DFT results

Sr3LiAu2Sn3 (R32, #155) by PBEsol (remark: doubtful: the cell and its end members may not have kept one structure) → SrLiSn–SrAuSn mixing energy (P-6m2 endmembers as reference) 6.312 meV/atom